Calculations on a (110)-oriented surface of K8FeSb7S16 (space group C2) (slab: large) with the study of adsorption in HSE06 (starting from r²SCAN+rVV10's structures) (remark: on one of two sides that nearly tie) yield an adsorption energy of H by HSE06 of -0.34 eV.